DFT results

DFT (r2SCAN) run on PbSc3Te6 [C2/m] finished: unit cell volume = 1376 Å³, number of formula units Z = 4